Calculated properties

| Formula | Space group | System | Method | Remark | Result |
|---|---|---|---|---|---|
| ordered Hf0.5Zr0.5Fe | Fm-3m | - | r²SCAN | - | elastic stiffness constant C11 279 GPa; elastic stiffness constant C12 69.7 GPa; elastic stiffness constant C44 54.2 GPa |
| Mg2ScN | R-3m | - | PBEsol | without LO-TO splitting | ω_max(Γ) 487 cm-1 |
| Tl2NiSnO6 | C2 | - | r2SCAN+U | - | largest spin magnetic moment in an atom-centered sphere 1.70 μ_B |
| KLa2NbO6 | C2/m | - | r²SCAN | - | volume 15.8 Å^3/atom |
| Cu2MnSnTe2S2 | C2 | - | r2SCAN shifted to the HSE06 gap | - | refractive index at 589 nm in a direction 32° from the a axis 2.98; refractive index along the b axis at 589 nm 3.07; refractive index at 589 nm at 58° to the c axis 3.59 |
| URuGa5 | P4/mmm | - | r²SCAN | - | U-projected spin moment magnitude from a calculation with spin-orbit coupling 2.04 μ_B; Ru-projected spin moment magnitude from a calculation with spin-orbit coupling 0.14 μ_B |
| Mo2Co3Ag2 | R3m | - | PBEsol+DMFT | - | highest long-lived on-site d-electron moment in the paramagnetic (PM) phase 1.634 μ_B; max. d-shell μ_inst 1.879 μ_B |
| YTlSe2 | R-3m | - | PBEsol | - | static dielectric constant ε0 22.2 |
| LaZrS3 | Cmcm | - | r²SCAN | - | elastic stiffness constant C44 29.8 GPa; elastic stiffness constant C55 51.1 GPa; elastic stiffness constant C66 66.7 GPa |
| NbCoRu | C2/m | - | r²SCAN | - | Drude plasma energy ħΩ_p 3.23 eV; rms band velocity at the Fermi level 2.87 ×10⁵ m/s; λ × ρ0 14.8 ×10⁻¹⁶ Ω m²; minimum plasma frequency 2.93 eV; largest intraband plasma frequency 3.66 eV; product of resistivity and electron mean free path along the most favourable axis 11.6 ×10⁻¹⁶ Ω m² |
| BaMgTe2O7 | Ama2 | - | r²SCAN | - | shear elastic modulus 47.7 GPa; E-modulus 120 GPa; Poisson's ratio σ 0.26; mass density 5.63 g/cm³; hydrostatic bulk modulus 76.3 GPa; universal anisotropy factor AU 1.4 |
| schafarzikite-type NiSb2O4 | - | - | r2SCAN+U | - | bulk-to-shear modulus ratio 2.94; longitudinal sound velocity vL 4.04 km s⁻¹; shear wave velocity 1.96 km s⁻¹; mean sound velocity vm 2.20 km s⁻¹; Debye temperature θD 265 K; κ_min 0.72 W/m-K |
| Ca2LaCo4Ga2 | C2/m | - | r²SCAN | - | n(Ga 4s) per atom summed over filled states 1.4; gallium 4s band centre (filled states only, Fermi level at zero) -6.80 eV; n(Ga 4p) per atom summed over filled states 2.8; gallium 4p band centre (filled states only, Fermi level at zero) -2.48 eV |
| C7H4NiO2S7 | C2/c | pressure: 2 GPa | DSH | - | computed direct band gap 0.980 eV |
| hollandite-type KIr4O8 | C2/m | - | r²SCAN | - | n(K 3p) per atom summed over filled states 6.0; potassium 3p band centre (filled states only, Fermi level at zero) -14.24 eV; n(Ir 5d) per atom summed over filled states 6.8; iridium 5d band centre (filled states only, Fermi level at zero) -3.47 eV; n(O 2p) per atom summed over filled states 4.9; oxygen 2p band centre (filled states only, Fermi level at zero) -5.57 eV |
| La2InGa2 | Cmmm | - | r²SCAN | - | net magnetization 0.00 μB per atom |